Calculated properties

Formula  Space group  Method  Remark  Magnetic moment per formula unit [μB]
AlZr2N  P-3m1  r2SCAN+rVV10  -  0.00
ScRb2SbSe4  P2/m  r2SCAN+rVV10  -  0.00
NiPtCoFe  Pmmm  DFT (r2SCAN)  -  5.9
MgCd2CuO4  R3m  DFT (r2SCAN)  another spin order may be lower  1.00
RbOH·H2O  P21  HSE06+D3  -  0.00
hedenbergite (FeCaSi2O6)  -  r2SCAN+U  -  0.00
CrMoB  Pmma  DFT (r2SCAN)  -  0.52
FeGa3  P42/mnm  DFT (r2SCAN)  -  0.00
CaSrN2  C2/m  DFT (r2SCAN)  -  0.00
ruthenium sesquisilicide (Ru2Si3)  I4/mmm  DFT (LDA)  -  0.00
Co2Cu2TeO6  C2/m  r2SCAN+rVV10  another spin order may be lower  6.00
iron borate (FeBO3)  Pnma  r2SCAN+U  -  0.00
cubic perovskite thallium manganese chloride  Pm-3m  r2SCAN+rVV10  -  0.00
bismuth orthoborate (BiBO3)  R-3c  DFT (r2SCAN)  -  0.00
PdVTe4  Cm  r2SCAN+rVV10  other calculations of this phase find no net moment  1.1
Bi2MgSe2S2  R-3m  HSE06+D3  -  0.00
Ba2NHI2  P2_1/c  r2SCAN+rVV10  -  0.00
NbEu3B7  Cmcm  PBE+U  another spin order may be lower  20.83
Zn2BaSb2  I4/mmm  r2SCAN+rVV10  -  0.00
BaPtGe3  I4mm  DFT-PBE  -  0.00
Mg6As2O11  P-1  DFT-PBE  -  0.00
MoHf3As6  Pmc2_1  r2SCAN+rVV10  -  0.00
calcium metavanadate (CaV2O6)  C2/m  r2SCAN+rVV10  -  0.00
MnRh3Zn3  R-3m  DFT (r2SCAN)  -  4.26
SnGe7  P-43m  DFT (r2SCAN)  -  0.00
Rh3Ge  I4/mcm  DFT (r2SCAN)  -  0.00
S12A7 (Sr12Al14O33)  I-4  DFT (r2SCAN)  -  0.00
triiron silicide (Fe3Si)  Fm-3m  DFT-PBEsol  -  4.68
Cu3SrBa2O6  P4/mmm  DFT (r2SCAN)  -  0.00
hexagonal La2O2S  P-3m1  r2SCAN+rVV10  -  0.00
ErCoSb  F-43m  DFT-PBEsol  4f moments left out  0.69
PtCo6Fe5  Pmmm  DFT (LDA)  another spin order may be lower  22.70